{"compound": "Hf3Ir2Si3", "space_group": "Cmcm", "method": "a learned potential, quasi-harmonic to first order, on a structure that the potential relaxed and DFT didn't", "MLIP-predicted c-axis CTE at 300 K [×10⁻⁶ K⁻¹]": 8.9}
{"compound": "Zr5ZnSn3", "space_group": "P63/mcm", "method": "a learned potential, quasi-harmonic to first order, on a structure that the potential relaxed and DFT didn't", "MLIP-predicted c-axis CTE at 300 K [×10⁻⁶ K⁻¹]": 12.3}
{"compound": "Ca4Pd7Ge6", "space_group": "Im-3m", "method": "a learned potential, quasi-harmonic to first order, on a structure that the potential relaxed and DFT didn't", "MLIP-predicted c-axis CTE at 300 K [×10⁻⁶ K⁻¹]": 16.3}
{"compound": "Ti3W2Ga3H", "space_group": "P63/mcm", "method": "a learned potential, quasi-harmonic to first order, on a structure that the potential relaxed and DFT didn't", "MLIP-predicted c-axis CTE at 300 K [×10⁻⁶ K⁻¹]": 13.5}
{"compound": "BaPd5P3", "space_group": "Cmcm", "method": "a learned potential, quasi-harmonic to first order, on a structure that the potential relaxed and DFT didn't", "MLIP-predicted c-axis CTE at 300 K [×10⁻⁶ K⁻¹]": 8.7}
{"compound": "PaNi2", "space_group": "Fd-3m", "method": "PET-MAD, quasi-harmonic to first order, on a structure that the potential relaxed and DFT didn't", "MLIP-predicted c-axis CTE at 300 K [×10⁻⁶ K⁻¹]": 16.5}
{"compound": "Ni2MnO4", "space_group": "Cmmm", "method": "PET-OMat, quasi-harmonic to first order, on a structure that the potential relaxed and DFT didn't", "MLIP-predicted c-axis CTE at 300 K [×10⁻⁶ K⁻¹]": 8.9}
{"compound": "Rh5Zn2SiB2", "space_group": "P4/mbm", "method": "a learned potential, quasi-harmonic to first order, on a structure that the potential relaxed and DFT didn't", "MLIP-predicted c-axis CTE at 300 K [×10⁻⁶ K⁻¹]": 8.8}
{"compound": "RbSr2LuSi2O8", "space_group": "P-3", "method": "a learned potential, quasi-harmonic to first order, on a structure that the potential relaxed and DFT didn't", "MLIP-predicted c-axis CTE at 300 K [×10⁻⁶ K⁻¹]": 13.8}
{"compound": "NiAlSi2P4", "space_group": "I-42m", "method": "a learned potential, quasi-harmonic to first order, on a structure that the potential relaxed and DFT didn't", "MLIP-predicted c-axis CTE at 300 K [×10⁻⁶ K⁻¹]": 2.8}
{"compound": "YCoB4", "space_group": "Pbam", "method": "a learned potential, quasi-harmonic to first order, on a structure that the potential relaxed and DFT didn't", "MLIP-predicted c-axis CTE at 300 K [×10⁻⁶ K⁻¹]": 10.3}